Q: What does BEEF-vdW, on RPBE's structures give for the (111) facet of Zr₄Co₂N (Fd-3m, no. 227)?
A: The ΔE_ads of O* (DFT, BEEF-vdW) is -2.85 eV.